Calculated properties

Within DFT-r2SCAN, rhombohedral ordered Hf₀.₅Zr₀.₅C (space group R3̄m) is found to have a density of states at the Fermi level with spin-orbit coupling of 0.13 per eV per atom and an atomization energy per atom with SOC of 7.75 eV per atom.